[GGA-PBEsol] aluminum niobium oxide (AlNbO4) (No. 18), (100)-plane biaxial strain: +1%: static dielectric constant = 50.2 [measured: unstrained AlNbO4 (C2/m): static permittivity = 12 (ceramic, microwave frequency)]
[r2SCAN shifted to the HSE06 gap] CsY(CO3)2 (No. 15): refractive index at long wavelengths = 1.67, electronic permittivity = 2.78, refractive index at 589 nm = 1.68, birefringence at long wavelengths = 0.094, birefringence at 589 nm = 0.098, Abbe number = 60
[r²SCAN] lanthanum manganese nitride (LaMnN3) (No. 2): bulk modulus = 102 GPa
[r2SCAN+rVV10] Cs4PuO5 (I4): sizes of spin moments (with spin-orbit coupling, Pu) = 1.65 μB
[GGA-PBEsol] La5Ag4Al (P4/mmm): density of states within about 0.4 eV of the Fermi level = 0.992 states/eV per atom
[r2SCAN+rVV10] C13H9NO2 (No. 4): mean Bader charge (C) = 0.18 e, mean Bader charge (H) = 0.16 e, mean Bader charge (O) = -1.21 e, mean Bader charge (N) = -1.31 e
[r2SCAN with HSE06 band edges] Tl3BS3 (No. 11), Tl-site vacancy (VTl), reduced coordinates (0.17, 0.25, 0.02), position 2e (remark: further charges may be stable): transition level above valence band (0/-1) = 0.16 eV, transition level below conduction band (0/-1) = 1.60 eV
[RPBE] intermetallic ThPd5Cd2 (No. 123), (114) facet: surface energy = 0.89 J/m²
[r²SCAN] intermetallic Hf2ZrCo (No. 123): quadrupole coupling size (Zr) = 0.943 MHz, highest NQR line (Zr) = 0.283 MHz, field gradient Vzz (Co) = -1.72 ×10²¹ V/m², field gradient's asymmetry (Co) = 0.00, quadrupole coupling size (Co) = 17.5 MHz, highest NQR line (Co) = 3.75 MHz
[r2SCAN + spin-orbit coupling] barium palladium titanium oxide (Ba2PdTiO6) (No. 225) (remark: The undoped crystal's own electrons and holes change the coefficient by 10 μV/K or more up to 10¹⁹ per cm³ at 600 K and up to 10²⁰ at 900 K, and the second set's often at heavier doping and lower temperature too. Those values, of which some even have their sign reversed, hang on the gap, and on giving electrons and holes the same relaxation time. r2SCAN usually makes a gap too narrow. HSE06 gives these bands a gap of 2.05 eV): undoped Seebeck coefficient with scattering by density of states (600 K) = -752 μV/K, undoped Seebeck coefficient with scattering by density of states (900 K) = -515 μV/K
[r²SCAN] NbV5W6 (Immm): states at the Fermi level = 0.79 per eV per atom
[r2SCAN+U] pyroxene-type FeGeO3: nearest neighbours (Ge–O) = 1.72 Å, nearest neighbours (Fe–O) = 2.03 Å
[r²SCAN] intermetallic ScTaNb4 (No. 2): states at the Fermi level = 1.19 per eV per atom
[r2SCAN+rVV10] strontium tin telluride (Sr4SnTe5) (No. 79) (remark: without LO-TO splitting): highest zone-center phonon frequency = 132 cm⁻¹
[r²SCAN] molybdenum iron nickel nitride (Mo6FeNi3N2) (No. 4): plasma frequency = 1.41 eV, rms Fermi velocity = 1.24 ×10⁵ m/s, resistivity times mean free path = 33.4 ×10⁻¹⁶ Ω m², lowest plasma frequency = 1.29 eV, highest plasma frequency = 1.54 eV, resistivity times mean free path along best axis = 28.5 ×10⁻¹⁶ Ω m²
[r²SCAN] La2CoGeN (P21/m): plasma frequency = 2.11 eV, rms Fermi velocity = 2.63 ×10⁵ m/s, resistivity times mean free path = 33.0 ×10⁻¹⁶ Ω m², lowest plasma frequency = 1.27 eV, highest plasma frequency = 3.14 eV, resistivity times mean free path along best axis = 17.0 ×10⁻¹⁶ Ω m²